{"compound": "Sr3CoScO6", "space_group": "#167", "method": "r²SCAN+U shifted to the HSE06 gap", "refractive index at long wavelengths": 1.99, "electronic permittivity": 3.96, "refractive index at 589 nm": 2.04, "birefringence at long wavelengths": 0.110, "birefringence at 589 nm": 0.124, "Abbe number": 31}
{"compound": "RaSrCaFeSe6", "space_group": "#216", "method": "r2SCAN", "density of states within about 0.2 eV of the Fermi level [states/eV per atom]": 0.532, "spin polarisation near the Fermi level [%]": 10.62, "largest spin moment on one atom [μB]": 3.115}
{"compound": "β-Ga2O3 (010) with a Ni3Al overlayer", "method": "r2SCAN", "interface energy [J/m²]": 1.10}
{"compound": "AgAl5S8", "space_group": "#216", "method": "r2SCAN", "elastic constant (C11) [GPa]": 118, "elastic constant (C12) [GPa]": 78.9, "elastic constant (C44) [GPa]": 55.5}
{"compound": "hexagonal Laves phase CaMg2", "method": "BEEF-vdW", "lattice constant a [Å]": 6.274, "lattice constant c [Å]": 10.070, "observed": "a = 6.23 Å (hP12)"}
{"compound": "NaGaH3BP2O10", "space_group": "#15", "system": "electrons as charge carriers", "method": "HSE06 + SOC", "Seebeck coefficient at 600 K (doping 1e+18 per cm³) [μV/K]": -497, "Seebeck coefficient at 600 K (doping 1e+19 per cm³) [μV/K]": -302, "Seebeck coefficient at 600 K (doping 1e+20 per cm³) [μV/K]": -127}
{"compound": "CsZn4P3", "space_group": "#123", "system": "cadmium-on-zinc substitution (Cd_Zn), 1 in 16", "method": "evGW0@r²SCAN", "computed widest gap near the Fermi level [eV]": 0.965, "computed gap between filled and empty levels [eV]": 0.965}
{"compound": "FrAmI3", "space_group": "#63", "method": "r²SCAN+rVV10", "volume [Å³/atom]": 46.0}
{"compound": "FeB3", "space_group": "#11", "method": "r2SCAN", "bulk modulus [GPa]": 283}
{"compound": "WCr2", "space_group": "#227", "system": "nickel-on-chromium substitution (Ni_Cr), 1 in 16", "method": "PBEsol", "density of states within about 0.4 eV of the Fermi level [states/eV per atom]": 1.216}
{"compound": "a-In–Sn–Se (14 at.% In, 8 at.% Sn and 78 at.% Se)", "method": "r²SCAN+rVV10", "remark": "a learned potential made the glass", "harmonic heat capacity (100 K) [J/(g K)]": 0.211, "harmonic heat capacity (150 K) [J/(g K)]": 0.246, "harmonic heat capacity (200 K) [J/(g K)]": 0.262, "harmonic heat capacity (250 K) [J/(g K)]": 0.270, "harmonic heat capacity (300 K) [J/(g K)]": 0.275, "harmonic heat capacity (400 K) [J/(g K)]": 0.280}
{"compound": "Ho2Si4CN6", "space_group": "#14", "system": "antisite nitrogen on the carbon sublattice (N_C)", "method": "HSE06", "remark": "4f levels left out", "transition level above valence band (+1/-1) [eV]": 3.86, "transition level below conduction band (+1/-1) [eV]": 0.57}
{"compound": "Pt5Si9", "space_group": "#194", "method": "r2SCAN", "net moment [μB/atom]": 0.00}
{"compound": "C16H15IN2", "space_group": "#2", "method": "r²SCAN+rVV10", "distance to the next valence band [eV]": 0.00}
{"compound": "La2MgPt3Sn4", "space_group": "#115", "method": "r2SCAN", "interband ε2 (0.5 eV)": 41, "interband ε2 (0.75 eV)": 28, "interband ε2 (1 eV)": 18, "interband ε2 (1.25 eV)": 14, "interband ε2 (1.5 eV)": 16, "interband ε2 (2 eV)": 16}
{"compound": "silver antimony sulfide", "space_group": "#43", "method": "r2SCAN", "hole mass (along b) [m_e]": 0.18, "hole mass (along a) [m_e]": 0.29, "hole mass (along c) [m_e]": 0.31}